Computed values

[r2SCAN+rVV10] In2BiSbS2 in Cm, No. 8: cell volume V (12 atoms) = 356.3 Å³
[GAM] NaCl-type GaP: cell volume V (8 atoms) = 136.7 Å³, volume per atom = 17.08 Å³
[GGA-PBEsol] calcium niobium tin oxide (Ca2NbSnO6) in I4/m, No. 87: cell volume V (20 atoms) = 256.6 Å³
[r²SCAN] tantalum chromium carbide (TaCrC) in P3m1, No. 156: cell volume V (3 atoms) = 35.35 Å³
[r²SCAN] copper zinc gallium sulfide (CuZnGaS3) in I212121, No. 24: cell volume V = 907.2 Å³, number of atoms in the cell = 48
[r²SCAN] Mn-Ga compound MnGa2 in P6/mmm, No. 191: cell volume V = 47.48 Å³, number of formula units Z = 1
[PW91] HfZr2TiSi8 in Amm2: cell volume V = 391.2 Å³, number of formula units Z = 2
[r²SCAN] RbInMo2O8 in P-3m1: cell volume V (12 atoms) = 225.4 Å³
[HISS+SOC] Ta-Ir compound Ta3Ir in Pm-3n, No. 223: cell volume V = 134.4 Å³, number of atoms in the cell = 8, volume per atom = 16.80 Å³
[r²SCAN] molybdenum niobium arsenide (MoNbAs3) in C2/m, No. 12: cell volume V (20 atoms) = 370.1 Å³, volume per atom = 18.50 Å³
[r²SCAN] Chevrel-phase MgMo3Se4 in P-1, No. 2: cell volume V (Z = 2) = 334.4 Å³
[HSE06] calcium strontium hafnium oxide (Ca2SrHf2O7) in I4/mmm, No. 139: cell volume V (24 atoms) = 338.3 Å³
[r²SCAN] U3TaN4 in I4/mmm: cell volume V = 214.7 Å³, number of formula units Z = 2, volume per atom = 13.42 Å³
[GGA-PBE] Ta4AsP3 in Cm, No. 8: cell volume V = 261.0 Å³, number of formula units Z = 2, volume per atom = 16.31 Å³
[MACE-MPA-0 (machine-learned potential)] seifertite (SiO2): cell volume V (Z = 4) = 95.23 Å³
[r2SCAN+rVV10] Ba6PdAs2N in P21/c, No. 14: cell volume V (20 atoms) = 688.0 Å³
[r2SCAN+D4] calcium oxide (CaO): cell volume V (8 atoms) = 109.5 Å³
[GGA-PBEsol] Co3Ga2B2 in Cmmm: cell volume V (Z = 2) = 135.3 Å³
[r²SCAN] ScNb3C4 in Cmmm: cell volume V (16 atoms) = 183.0 Å³
[r²SCAN] Y-Fe-Ir compound Y2FeIr2 in Immm, No. 71: cell volume V = 197.8 Å³, number of atoms in the cell = 10
[GGA-PBE] Mo2TaC2N in P-3m1, No. 164: cell volume V = 64.22 Å³, number of formula units Z = 1
[SG4] beryllium zinc telluride (BeZnTe2) in Pmn21, No. 31: cell volume V (8 atoms) = 197.6 Å³
[r²SCAN] ScHfAu in P4mm: cell volume V = 123.5 Å³, number of atoms in the cell = 6
[r2SCAN+rVV10] thallium lead fluoride (Tl2PbF6) in P-3m1, No. 164: cell volume V (Z = 1) = 150.6 Å³, volume per atom = 16.73 Å³